Calculated properties

We ran MACE-MPA-0+D3(BJ) (machine-learned potential) on a sheet of GeP (P-3m1) (3 layers) and found that its cleavage energy is 0.60 J/m².
When Ag2O5Si (P21) is calculated with r2SCAN, the largest atomic moment is 0.50 μB, the magnetisation is 0.00 T and the lead of parallel spins over the best other order is -15 meV per magnetic atom.
We ran r2SCAN on GaLi2Mg (F-43m) and found that its formation energy is -0.25 eV per atom.
We ran BLYP on Au4LaSn4Sr (P4mm) and found that its formation energy is -0.50 eV per atom.
We ran PBEsol on CdV (P21/m) and found that its magnetic moment is 0.10 μB per atom.
When Sc6TeSe2S3 (C2/m) is calculated with r2SCAN, the bulk modulus is 91 GPa.
When the C_N–Li_i complex in hexagonal gallium mononitride is calculated with HSE06 (remark: shallow levels aren't counted), the highest stable charge is 1 e and the lowest stable charge is 0 e.
When Ca2LaSnN (P4/mmm) is calculated with r2SCAN, the absorption of a small sphere in water (400 to 700 nm) is 11 μm²/μm³ and the absorption of a small sphere in water (700 to 1350 nm) is 4.7 μm²/μm³.
We ran r2SCAN+rVV10 on MnAs4S7 (C2/m) and found that its shear modulus is 23.2 GPa, its Young's modulus is 57.2 GPa, its Poisson ratio is 0.23, its density is 3.85 g/cm³, its hydrostatic bulk modulus is 29.9 GPa and its universal anisotropy index is 2.6.
When Br2I2MoO (C2/m) (+0.75% biaxial strain in the (001) plane) is calculated with rVV10, the lowest optical phonon at the zone centre (negative if imaginary) is -99.13 cm⁻¹.
When C26H30Cl2F2N4O2Pd (P-1) is calculated with r2SCAN+rVV10 shifted to the HSE06 gap, the refractive index at 589 nm (at 21° from a) is 1.65, the refractive index at 589 nm (at 53° from b) is 1.85 and the refractive index at 589 nm (at 22° from c) is 1.92.
When Ca3Si4Zn4 (Immm) is calculated with r2SCAN, the absorption of a small sphere in water (400 to 700 nm) is 9.7 μm²/μm³ and the absorption of a small sphere in water (700 to 1350 nm) is 8.2 μm²/μm³.
When Sn_Sb in Al2Sb6Sr5 (Pnma) (site 4c at 0.5 0.25 0.91, in the growth that favours it most) is calculated with r2SCAN+rVV10 with HSE06 band edges, the formation energy with Fermi level at valence band top (charge +2) is 1.40 eV, the formation energy with Fermi level at valence band top (charge +1) is 1.03 eV, the formation energy with Fermi level at valence band top (charge 0) is 0.94 eV and the formation energy with Fermi level at valence band top (charge -1) is 1.22 eV.
We ran r2SCAN shifted to the HSE06 gap on Cd2B2O5 (cadmium pyroborate) (P-1) and found that its onset of direct absorption at 1 per μm is 4.99 eV, its theoretical onset above band gap is 0.63 eV, its onset of direct absorption at 10 per μm is 6.31 eV, its direct absorption at 589 nm is 0.00 per μm and its efficiency of an ideal solar cell 0.5 μm thick by direct absorption is 0.0 %.
When ordered Hf0.5Zr0.5O2 (Cmmm) is calculated with HSE06, the theoretical least direct gap is 5.30 eV, the theoretical band gap with spin-orbit coupling is 5.30 eV and the theoretical least direct gap with spin-orbit coupling is 5.30 eV.
We ran HSE06 on N on C's site next to Ti on Si's site in 4H-SiC (P63mc) and found that its net spin moment (charge +1) is 0 μB and its net spin moment (charge 0) is 1 μB.
We ran r2SCAN+rVV10 and r2SCAN on Bi10Ca2O17 (P1) and found that its strongest infrared line is 262 cm-1, its strongest infrared line's intensity is 2373 km/mol, its total infrared intensity is 27497 km/mol and its highest polar longitudinal frequency is 682 cm-1.
We ran r2SCAN+U on Ba3LaMn2O8 (Amm2) and found that its magnetic moment is 0.50 μB per atom.
We ran r2SCAN+rVV10 on neutral V_In in BiInS (C2/m) (In-rich) and found that its unrelaxed formation energy is 3.57 eV.
We ran r2SCAN on InSr3Zn3 (Cmcm) and found that its states at the Fermi level per eV per atom of its element (Sr 4d) is 0.58, its states at the Fermi level per eV per atom of its element (Zn 3d) is 0.006, its states at the Fermi level per eV per atom of its element (In 5s) is 0.016 and its states at the Fermi level per eV per atom of its element (In 5p) is 0.41.
When an isolated sheet of ordered SnSe0.5Te0.5 (-1.2% biaxial strain in its plane) is calculated with PBEsol (remark: doubtful), the work function is 3.78 eV.
When Fe interstitial migration in diamond-cubic elemental silicon (q=0, unpaired electrons: 2) is calculated with r2SCAN, the migration barrier (in all three dimensions) is 0.74 eV.
When Nb2Ta3V (C2/m) is calculated with r2SCAN, the nearest neighbours (Nb–V) is 2.78 Å, the nearest neighbours (Ta–V) is 2.78 Å, the nearest neighbours (Ta–Ta) is 2.83 Å and the nearest neighbours (Ta–Nb) is 2.84 Å.
When Al2B2CaO7 (R-3c) (at 300 K) is calculated with r2SCAN, the cubic forces at classical thermal displacements percent of harmonic is 13, the four phonon percent of heat carrying phonons scattering is 25 and the tunnelling percent of conductivity is 13.